{"formula": "MnTi2S6", "sg": "P-3m1", "xc": "DFT-r2SCAN", "remark": "the magnetic order is undecided", "maximum atomic magnetic moment μ_max [μ_B]": 3.07, "magnetization [T]": 0.20, "E(lowest non-FM order) − E(FM) [meV per magnetic atom]": 0.0}
{"formula": "RhCo", "sg": "C2/m, #12", "case": "(001) surface, 17.3 Å thick film", "xc": "DFT-PBEsol", "γ_surf [J/m²]": 2.74}
{"formula": "CrSO4·5H2O", "sg": "P-1, #2", "xc": "r²SCAN+U+rVV10", "shear elastic modulus [GPa]": 14.4, "Young's modulus E [GPa]": 38.1, "Poisson's ratio": 0.32, "crystal density [g/cm^3]": 2.19, "bulk modulus (K) [GPa]": 31.9, "Ranganathan–Ostoja-Starzewski anisotropy index": 0.99}
{"formula": "HgRh2S4", "sg": "Fd-3m, #227", "xc": "DFT-r2SCAN", "per-atom electron population of the occupied Hg(5d) states": 9.9, "occupied Hg 5d band center relative to the valence band maximum [eV]": -6.84, "per-atom electron population of the occupied Rh(4d) states": 7.8, "occupied Rh 4d band center relative to the valence band maximum [eV]": -2.49, "per-atom electron population of the occupied S(3p) states": 4.5, "occupied S 3p band center relative to the valence band maximum [eV]": -3.51}
{"formula": "Li6AsS5I", "sg": "Cc", "case": "electrons", "xc": "HSE06 + spin-orbit coupling", "Seebeck coefficient S at T = 300 K and doping concentration 1e+18 cm⁻³ [μV K⁻¹]": -353, "Seebeck coefficient S at T = 300 K and doping concentration 1e+19 cm⁻³ [μV K⁻¹]": -169}
{"formula": "Pb3ZrTi2O9", "sg": "Pmm2, #25", "case": "N_O center, growth environment most conducive to this defect, lattice site 1c (0.5, 0, 0.65)", "xc": "r²SCAN with HSE06 band edges", "formation energy E_f of the defect with charge +3 for a Fermi level at the top of the valence band [eV]": 1.42, "formation energy E_f of the defect with charge +2 for a Fermi level at the top of the valence band [eV]": 1.69, "formation energy E_f of the defect with charge 0 for a Fermi level at the top of the valence band [eV]": 3.54, "formation energy E_f of the defect with charge -1 for a Fermi level at the top of the valence band [eV]": 4.23}
{"formula": "ordered Ge1.5Sn1.5C2", "sg": "R3m, #160", "xc": "DFT-r2SCAN", "theoretical E_gap [eV]": 0.00}
{"formula": "orthorhombic CaZrO3", "case": "Ca_i center, in the growth environment that most promotes this defect", "xc": "r²SCAN with HSE06 band edges", "formation energy E_f of the defect with charge +2 for a Fermi level at the top of the valence band [eV]": -4.49}
{"formula": "Sc2Se", "sg": "Pnma, #62", "case": "(100) surface, 14.4 Å thick film", "xc": "PET-OMat-S (machine-learned potential)", "γ_surf [J/m²]": 0.81}
{"formula": "TiPdCu", "sg": "I4mm, #107", "xc": "DFT-r2SCAN", "Fermi-level density of states [per eV per atom]": 0.52}
{"formula": "tetragonal NaAlH4", "xc": "DFT-r2SCAN", "magnitude of the Al quadrupole coupling constant [MHz]": 3.32, "highest nuclear quadrupole resonance frequency of aluminum [MHz]": 0.997, "hydrogen electric field gradient (Vzz) [×10²¹ V/m²]": 0.94, "η of the EFG at H": 0.13, "magnitude of the H quadrupole coupling constant [MHz]": 0.065, "highest nuclear quadrupole resonance frequency of hydrogen [MHz]": 0.051}
{"formula": "SrCa2GeO", "sg": "P4/mmm, #123", "xc": "DFT-r2SCAN", "solar absorptance of an opaque sample [%]": 65, "visible light transmittance of a 10 nm film [%]": 42, "bandwidth of hyperbolic dispersion [eV]": 0.00, "interband ε2 averaged over 800–2500 nm": 7.0}
{"formula": "double perovskite Sr2AlTaO6", "case": "vanadium substitutional on Al, 1 out of 4", "xc": "DFT-HSE06", "theoretical energy gap between occupied and unoccupied states [eV]": 2.209, "cell spin magnetic moment [μ_B]": 2, "largest on-site spin moment [μ_B]": 1.777}
{"formula": "PtSi on Si(111), with segregated O", "xc": "r²SCAN with HSE06 band edges", "remark": "this method failed its lab check", "electron barrier height [eV]": 0.58, "hole barrier height [eV]": 0.54}
{"formula": "NiHg4", "sg": "Im-3m, #229", "xc": "PBEsol+DMFT at 600 K with a fixed double counting, paramagnetic", "Eg (DMFT, paramagnetic) [eV]": 0.0, "mass enhancement m*/m from DFT+DMFT": 1.14, "γ_DMFT per f.u. [mJ/(mol K²)]": 3.6, "largest DMFT instantaneous local moment m_inst along the spin quantisation axis [μ_B]": 0.93, "maximum single-axis long-lived local moment of the paramagnetic phase from DMFT [μ_B]": 0.00}
{"formula": "Y4AlTe3", "sg": "Cmmm, #65", "xc": "r²SCAN+rVV10", "per-atom electron population of the occupied Te(5p) states": 4.5, "DOS-weighted average of E − EF over occupied Te 5p states [eV]": -4.19}
{"formula": "Ca3MgO", "sg": "Pm-3m", "xc": "DFT-PBEsol", "atomic volume [Å3/atom]": 23.8}
{"formula": "AgCuSc2O4", "sg": "P-6m2", "xc": "DFT-r2SCAN", "shear elastic modulus [GPa]": 43.0, "Young's modulus E [GPa]": 117, "Poisson's ratio": 0.36, "crystal density [g/cm^3]": 5.10, "bulk modulus (K) [GPa]": 137, "Ranganathan–Ostoja-Starzewski anisotropy index": 5.3}
{"formula": "ScTi2Co2", "sg": "P4/mbm, #127", "xc": "DFT-r2SCAN", "magnitude of the Ti quadrupole coupling constant [MHz]": 17.5, "highest nuclear quadrupole resonance frequency of titanium [MHz]": 3.60, "cobalt electric field gradient (Vzz) [×10²¹ V/m²]": 3.37, "η of the EFG at Co": 0.28, "magnitude of the Co quadrupole coupling constant [MHz]": 34.3, "highest nuclear quadrupole resonance frequency of cobalt [MHz]": 7.29}
{"formula": "Na3OsO4(OH)2", "sg": "P2_1/m, #11", "xc": "DFT-HSE06", "theoretical E_gap [eV]": 2.20}
{"formula": "InBiO4", "sg": "Cmmm", "case": "-1.5% biaxial strain in the (001) plane", "xc": "SevenNet-l3i5 (machine-learned potential)", "lowest optical phonon frequency at Γ (imaginary shown as negative) [cm-1]": 60.93}
{"formula": "TlI3", "sg": "P-3c1, #165", "case": "(10-13) surface", "xc": "r²SCAN+rVV10", "remark": "perhaps lowered by a distortion", "γ_surf [J/m²]": 0.28}
{"formula": "Ba2CN2I2", "sg": "C2/m, #12", "xc": "r²SCAN+SOC", "remark": "doubtful: it includes the strain energy of another functional's geometry", "formation energy [eV/atom]": -1.52}
{"formula": "MgTiSn4", "sg": "I4/mcm, #140", "xc": "DFT-r2SCAN", "magnesium electric field gradient (Vzz) [×10²¹ V/m²]": -1.60, "η of the EFG at Mg": 0.00, "magnitude of the Mg quadrupole coupling constant [MHz]": 7.72, "highest nuclear quadrupole resonance frequency of magnesium [MHz]": 2.32, "titanium electric field gradient (Vzz) [×10²¹ V/m²]": 2.21, "η of the EFG at Ti": 0.00}